Computed values

cubic Eu<sub>3</sub>HgO (Pm-3m) by r2SCAN+rVV10 → free-carrier plasma energy without interband screening 2.92 eV, position of the lowest plasmon resonance 8.34 eV, absorptance averaged over the solar spectrum in the opaque limit 50 %, visible light transmission (VLT) through a 10 nm film 40 %, interband ε<sub>2</sub> averaged over 800–2500 nm 23
cubic trinickel silicide (Ni<sub>3</sub>Si) (Pm-3m) by DFT (r2SCAN) → free-carrier plasma energy without interband screening 1.99 eV, position of the lowest plasmon resonance 20.28 eV, −Re(ε)/Im(ε) at a wavelength of 633 nm 0.44, absorptance averaged over the solar spectrum in the opaque limit 34 %, visible light transmission (VLT) through a 10 nm film 17 %, interband ε<sub>2</sub> averaged over 800–2500 nm 53
Y3Pd2Ga4 (C2/m) by DFT (r2SCAN) → free-carrier plasma energy without interband screening 2.92 eV, lowest bare plasma energy over all polarisations 2.13 eV, position of the lowest plasmon resonance 13.62 eV, −Re(ε)/Im(ε) at a wavelength of 633 nm 0.38, absorptance averaged over the solar spectrum in the opaque limit 42 %, visible light transmission (VLT) through a 10 nm film 29 %
cubic CoRhCuGe (F-43m) by DFT (r2SCAN) → free-carrier plasma energy without interband screening 4.88 eV, position of the lowest plasmon resonance 19.56 eV, −Re(ε)/Im(ε) at a wavelength of 633 nm 0.22, absorptance averaged over the solar spectrum in the opaque limit 38 %, visible light transmission (VLT) through a 10 nm film 29 %, interband ε<sub>2</sub> averaged over 800–2500 nm 42
tetragonal SrRhAlSi<sub>2</sub> (I-4m2) by DFT (r2SCAN) → free-carrier plasma energy without interband screening 3.86 eV, lowest bare plasma energy over all polarisations 2.82 eV, position of the lowest plasmon resonance 15.58 eV, absorptance averaged over the solar spectrum in the opaque limit 49 %, visible light transmission (VLT) through a 10 nm film 27 %, hyperbolic window width 0.00 eV
monoclinic Sn<sub>4</sub>SbAsSe<sub>2</sub> (P2/m) by r2SCAN+rVV10 → free-carrier plasma energy without interband screening 5.83 eV, lowest bare plasma energy over all polarisations 5.63 eV, position of the lowest plasmon resonance 15.48 eV, −Re(ε)/Im(ε) at a wavelength of 633 nm 0.45, absorptance averaged over the solar spectrum in the opaque limit 33 %, visible light transmission (VLT) through a 10 nm film 13 %
orthorhombic ordered TiGe<sub>1.5</sub>Si<sub>0.5</sub> (Pmma) by DFT (r2SCAN) → free-carrier plasma energy without interband screening 2.97 eV, lowest bare plasma energy over all polarisations 1.89 eV, position of the lowest plasmon resonance 18.50 eV, absorptance averaged over the solar spectrum in the opaque limit 46 %, visible light transmission (VLT) through a 10 nm film 17 %, hyperbolic window width 0.00 eV
tetragonal La<sub>2</sub>AgSn (P4/mmm) by DFT (r2SCAN) → free-carrier plasma energy without interband screening 3.12 eV, lowest bare plasma energy over all polarisations 2.89 eV, position of the lowest plasmon resonance 11.40 eV, −Re(ε)/Im(ε) at a wavelength of 633 nm 0.13, absorptance averaged over the solar spectrum in the opaque limit 46 %, visible light transmission (VLT) through a 10 nm film 32 %